Calculated properties

Calculations on the (110) surface of HfZr3N4 in Pm-3m (ending in half a plane of Zr2N2 over HfZrN2) with r2SCAN yield a work function of 2.44 eV. Calculations on Ca3Si in Pnma with r2SCAN yield an interband ε2 (0.5 eV) of 26, an interband ε2 (0.75 eV) of 21, an interband ε2 (1 eV) of 15, an interband ε2 (1.25 eV) of 12, an interband ε2 (1.5 eV) of 18 and an interband ε2 (2 eV) of 20. Calculations on rutile copper(II) fluoride in P4₂/mnm, No. 136 with PBEsol+DMFT yield a largest lasting moment of a d shell in the paramagnet of 0.968 μB and a largest instantaneous moment of a d shell of 0.986 μB. With r2SCAN+U, we obtain for monoclinic NiVO₄ (nickel vanadium oxide) in Cm, No. 8 an elastic constant (C46) of -36.6 GPa. Calculations on tetragonal RbLaTa₂O₇ (rubidium lanthanum tantalate) in P4/mmm, No. 123 with r2SCAN yield a quadrupole coupling size (La) of 18.9 MHz, a highest NQR line (La) of 4.04 MHz, a field gradient Vzz (Ta) of -9.72 ×10²¹ V/m², a field gradient's asymmetry (Ta) of 0.00, a quadrupole coupling size (Ta) of 745 MHz and a highest NQR line (Ta) of 160 MHz. Calculations on monoclinic Ag-Zn-Ga compound Ag₃Zn₃Ga₂ in C2/m, No. 12 with r2SCAN yield a permittivity at 633 nm (ε1) of -21 and a permittivity at 633 nm (ε2) of 25. With r2SCAN+SOC, we obtain for half-Heusler TiPtGe in F4̄3m, No. 216 (remark: The undoped crystal's own electrons and holes change the coefficient by 10 μV/K or more up to 10¹⁹ per cm³ at 900 K, and the second set's often at heavier doping and lower temperature too. Those values hang on the gap, and on giving electrons and holes the same relaxation time) a undoped Seebeck coefficient (600 K) of -208 μV/K and a undoped Seebeck coefficient (900 K) of -53 μV/K. Calculations on monoclinic Nb₂Se₃ (niobium selenide) in P2₁/m, No. 11 (+3.6% biaxial strain in the (100) plane, other dimensions held) with MACE-MPA-0 (machine-learned potential) yield an energy relative to the unstrained cell of 26.47 meV/atom and a mean in-plane stress, positive in tension of 5.260 GPa. With PET-OMAD-S (machine-learned potential), we obtain for monoclinic InGa₃Al₄Sb₈ (indium gallium aluminum antimonide) in C2, No. 5 a transverse speed of sound in a polycrystal of 2.350 km/s and an elastic Debye temperature of 251.7 K. Calculations on hexagonal Na₂Be₂PAs in P6̄m2, No. 187 with rSCAN yield a volume of 17.9 Å³/atom. With AM05, we obtain for tetragonal Mo-Ir-Rh compound Mo₂IrRh in P4/mmm, No. 123 a lowest optical phonon at the zone centre (negative if imaginary) of 126.1 cm⁻¹. With r2SCAN, we obtain for monoclinic LuBiO₄ (lutetium bismuth oxide) in C2/c, No. 15 a mean on site force constant (Lu) of 209 N/m, a mean on site force constant (Bi) of 423 N/m and a mean on site force constant (O) of 184 N/m. With r2SCAN shifted to the HSE06 gap, we obtain for RaEuZr2O6 in P4/mmm a refractive index at long wavelengths of 2.05, an electronic permittivity of 4.22, a refractive index at 589 nm of 2.15, a birefringence at long wavelengths of 0.007, a birefringence at 589 nm of 0.021 and an onset of direct absorption at 1 per μm of 2.37 eV. Calculations on tetragonal EuCuTeF in P4/nmm, No. 129 with r2SCAN yield an electrons per atom (filled shells, Te 5s) of 1.7, a band centre from the valence band top (filled shells, Te 5s) of -12.64 eV, an electrons per atom (filled shells, Te 5p) of 4.7, a band centre from the valence band top (filled shells, Te 5p) of -4.19 eV, an electrons per atom (filled shells, F 2p) of 5.5 and a band centre from the valence band top (filled shells, F 2p) of -7.40 eV. Calculations on holes in Ag2CdZn3Ga2S8 in P1 with HSE06+SOC yield a highest power factor over relaxation time (with a coefficient of at least 100 microvolt per K, 300 K) of 8.9 ×10¹⁰ W/(m K² s). Calculations on tetragonal Zr-V-Ru compound ZrV₂Ru₃ in P4/mmm, No. 123 with PET-MAD-S 1.6 (machine-learned potential) (remark: without LO-TO splitting) yield a highest zone-center phonon frequency of 295 cm-1. With r2SCAN+rVV10, we obtain for rhombohedral GeSb₂Te₄(0001) covered by rhombohedral Bi₂Te₂S(0001) a work of separation of 0.32 J/m² and a shortest distance across of 3.91 Å. Calculations on the Be(Si)–Mg(Si) complex in 4H-silicon carbide with HSE06 yield a binding energy (positive if they attract) (Be_Si(0) + Mg_Si(0) → Be_Si–Mg_Si(0)) of 0.77 eV, a binding energy (positive if they attract) (Be_Si(-1) + Mg_Si(0) → Be_Si–Mg_Si(-1)) of 0.43 eV, a binding energy (positive if they attract) (Be_Si(-1) + Mg_Si(-1) → Be_Si–Mg_Si(-2)) of 0.01 eV and a binding energy (positive if they attract) (Be_Si(-2) + Mg_Si(-1) → Be_Si–Mg_Si(-3)) of -0.37 eV. Calculations on hexagonal Ti-Au-In compound TiAuIn in P6₃/mmc, No. 194 with r2SCAN yield a wavelength (dip in reflectance) of 420 nm and a reflectance (dip in reflectance) of 43 %. Calculations on monoclinic Mg-Ni-Cu compound Mg₈NiCu₂ in C2/m, No. 12 with r2SCAN yield a mean Bader charge (Mg) of 1.38 e, a mean Bader charge (Ni) of -4.23 e and a mean Bader charge (Cu) of -3.40 e. With r2SCAN+rVV10, we obtain for Li4MgAl in P3m1 a formation energy of -0.08 eV/atom. With r2SCAN, we obtain for rhombohedral Sc-Ru-Zn-Sn compound Sc₄Ru₂ZnSn in R3̄m, No. 166 an interband ε2 (3 eV) of 15 and an interband ε2 (5 eV) of 9.1. With r2SCAN+rVV10, we obtain for chalcopyrite CuInTe₂(110) covered by cubic GaSb(110) a work of separation of 1.10 J/m², a shortest distance across of 2.53 Å and an interface dipole of -0.0286 eV. Calculations on holes in RuAsP in Pmn21 with HSE06+SOC yield a Seebeck coefficient at 900 K (doping 1e+18 per cm³) of 548 μV/K, a Seebeck coefficient at 900 K (doping 1e+19 per cm³) of 545 μV/K, a Seebeck coefficient at 900 K (doping 1e+20 per cm³) of 353 μV/K and a Seebeck coefficient at 900 K (doping 1e+21 per cm³) of 172 μV/K. Calculations on Mg2RhSi in P63/mmc with r2SCAN yield a unscreened plasma energy of free electrons of 5.21 eV, a least unscreened plasma energy over polarisations of 1.13 eV, a lowest plasmon of 16.67 eV, a sunlight absorbed by an opaque piece of 43 % and a width of hyperbolic range of 0.38 eV. Calculations on tetragonal Ra₂GdMoO₆ (radium gadolinium molybdenum oxide) in I4/mmm, No. 139 with HSE06 yield a calculated band gap of 1.16 eV. With MACE-MPA-0 (machine-learned potential), we obtain for WCd12 in Im-3 a longitudinal speed of sound in a polycrystal of 2.855 km/s, a transverse speed of sound in a polycrystal of 1.223 km/s and an elastic Debye temperature of 146.4 K. With r2SCAN, we obtain for a (001)-oriented surface of orthorhombic Mg-Ni-Sn compound MgNi₂Sn₂ in Pmmn, No. 59 (terminated by a half-occupied layer of Ni over MgSn) a work function of 3.91 eV. With r2SCAN with HSE06 band edges, we obtain for Tb on Hf's site in Hf2ON2 in P1 (site 1a at 0.3 0.04 0.75) (remark: further charges may be stable; 4f levels left out) a transition level above valence band (0/-1) of 0.41 eV and a transition level below conduction band (0/-1) of 2.74 eV. With r2SCAN+rVV10 with HSE06 band edges, we obtain for the Ag(Mg) defect in tetragonal AgMg₂GaTe₄ (silver magnesium gallium telluride) in I4̄2m, No. 121 a unpaired electrons (charge 0) of 1 and a unpaired electrons (charge -1) of 0.00. Calculations on triclinic Cr₁₂BP₃ in P1, No. 1 with r2SCAN yield a density of 6.12 g/cm³. With r2SCAN+rVV10, we obtain for monoclinic Rb₆SeBr₂Cl₂ in C2/m, No. 12 an energy above hull of 69 meV/atom, a cohesive energy of 3.03 eV/atom and a density of 2.90 g/cm³.